Computed values

DFT (r2SCAN) run on cubic AlCu6Y12 (Im-3, no. 204) finished: energy above the hull (EAH) = 6 meV atom⁻¹, E_coh = 4.22 eV per atom, N(EF) = 0.49 per eV per atom, bare Sommerfeld coefficient = 21.8 mJ/(mol K²), calculated density = 5.12 g/cm^3
DFT (r2SCAN) run on CaAu (Cmcm) finished: energy above the hull (EAH) = 0.0 meV atom⁻¹, E_coh = 3.60 eV per atom, N(EF) = 0.63 per eV per atom, bare Sommerfeld coefficient = 2.96 mJ/(mol K²), calculated density = 7.81 g/cm^3, spin-orbit-corrected formation energy per atom = -0.854 eV per atom
DFT (r2SCAN) run on orthorhombic Fe3NiRh2 (Cmmm, no. 65) finished: energy above the hull (EAH) = 79 meV atom⁻¹, E_coh = 5.05 eV per atom, N(EF) = 0.82 per eV per atom, bare Sommerfeld coefficient = 11.58 mJ/(mol K²), calculated density = 9.32 g/cm^3
DFT (r2SCAN) run on FePt6Cu (Fm-3m) finished: energy above the hull (EAH) = 16 meV atom⁻¹, E_coh = 5.54 eV per atom, N(EF) = 0.83 per eV per atom, bare Sommerfeld coefficient = 15.60 mJ/(mol K²), calculated density = 18.41 g/cm^3, spin-orbit-corrected formation energy per atom = -0.192 eV per atom
DFT (r2SCAN) run on trigonal Al3Fe4Ti2 (P-3m1, no. 164) finished: energy above the hull (EAH) = 22 meV atom⁻¹, E_coh = 4.61 eV per atom, N(EF) = 0.17 per eV per atom, bare Sommerfeld coefficient = 3.69 mJ/(mol K²), calculated density = 5.87 g/cm^3
DFT (r2SCAN) run on Y4ScIn2 (R-3m) finished: energy above the hull (EAH) = 94 meV atom⁻¹, E_coh = 3.95 eV per atom, N(EF) = 0.80 per eV per atom, bare Sommerfeld coefficient = 13.16 mJ/(mol K²), calculated density = 5.22 g/cm^3
DFT (r2SCAN) run on trigonal AlNi6Sc2 (P-3m1, no. 164) finished: energy above the hull (EAH) = 81 meV atom⁻¹, E_coh = 4.81 eV per atom, N(EF) = 0.55 per eV per atom, bare Sommerfeld coefficient = 11.70 mJ/(mol K²), calculated density = 6.56 g/cm^3
DFT (r2SCAN) run on Zr3TiN (Pm-3m) finished: energy above the hull (EAH) = 77 meV atom⁻¹, E_coh = 6.09 eV per atom, N(EF) = 0.58 per eV per atom, bare Sommerfeld coefficient = 6.80 mJ/(mol K²), calculated density = 6.09 g/cm^3